crystal; symmetry; method; result
M'-GdO4Ta; -; PBE+U; conventional cell volume (Z = 2) 156.0 Å³
HfZr4MoSi4; P4/m; MACE-MPA-0 (machine-learned potential); "conventional cell volume (10 atoms) 177.3 Å³; volume per atom 17.73 Å³"
Ba6GaIr; Pm; r2SCAN; "conventional cell volume 395.0 Å³; number of atoms in the cell 8; volume per atom 49.38 Å³"
AlBiCl6; R-3; r2SCAN; "conventional cell volume (hexagonal axes) 588.4 Å³; number of atoms in the cell 24; volume per atom 24.51 Å³"